DFT results

rhombohedral BaSrCdHg₃ intermetallic (R3m) by AM05 (remark: doubtful: it includes the strain energy of another functional's geometry) -> enthalpy of mixing ΔH_mix from the F4̄3m end members BaSrHg₄ and BaSrCd₄ -12.15 meV atom⁻¹